First-principles data

| crystal | symmetry | method | E_form [eV atom⁻¹] |
|---|---|---|---|
| TlPb₂BiTeSe₃ | Pmmm, no. 47 | r2SCAN+rVV10 | -0.44 |
| Hf₃MoW₂N₆ | R32, no. 155 | HSE06 | -0.77 |
| RbPuCl6 | P-31c | r2SCAN+U | -1.81 |
| Fr₂VI₅ | Fmm2, no. 42 | r2SCAN+U+rVV10 | -1.13 |